Simulation summary

Crystal; Space group; Method; Remark; net magnetisation per formula unit [Bohr magnetons]
MgFe₄Rh₅; P4/mmm; DFT-r2SCAN; -; 18.10
V₃Ag; Pm-3n; AM05; another spin order may be lower; 0.74
SbNiO3; R3; DFT-PBE; -; 0.00
Fe₃Rh₄Si; I4/mmm; DFT-PBEsol; doubtful: it relaxed to a cell whose proportions differ from the given one's by over 8%; 0.00
Ba₄CuO₅; Cmcm; DFT-r2SCAN; -; 0.00
Ca₂AlCrF₁₀; P-1; DFT-HSE06; another spin order may be lower; 3.00
Mn₂Co₄GaSi; R-3m; DFT-PBE; -; 9.00
Pt₅NiCu₄; P4/mmm; DFT-PBEsol; -; 1.60
BeB2; Cmcm; DFT-r2SCAN; -; 0.00
BaCu₃Si₂; Cmcm; DFT-r2SCAN; -; 0.00
Na₂PtGa; F-43m; r²SCAN+rVV10; -; 0.00
La3Bi2SbTe2; I4/mmm; DFT-r2SCAN; -; 0.00
LuAgS₂; R-3m; r²SCAN+rVV10; -; 0.00
cubic Laves phase NbCo₂; -; HSE06+D3; -; 4.60
Hf₃Au₄In₅; P-43m; DFT-r2SCAN; -; 0.00
CuSn₂GeO₄; Cm; rev-vdW-DF2; -; 0.40
FeCuZn; P4/nmm; DFT-r2SCAN; -; 0.00
LaPtGe; I4₁md; DFT-PBEsol; -; 0.00
BaCeGe2; Cmcm; DFT-HSE06; another spin order may be lower; 1.68
Ni₅Si; Cmmm; MS-PBEl; -; 1.90
anti-ThCr2Si2-type Er2BiO2; I4/mmm; PBEsol+SOC; other calculations of this phase find no net moment; 5.37
Na₃Os₅Pb₂; P2₁/m; DFT-r2SCAN; -; 0.00
CuBe₃₁O₃₂; Fmm2; DFT-r2SCAN; the magnetic order is undecided; 1.00
Zr5In7Ga5Sn3; F222; DFT (LDA); -; 0.00